First-principles data

Compound, Space group, Method, Result
F3 Sb1, No. 36, r²SCAN, conventional cell volume (16 atoms) 271.4 Å³
Be1 Ge2 N4 Zn1, No. 6, r²SCANh, conventional cell volume 81.68 Å³; number of formula units Z 1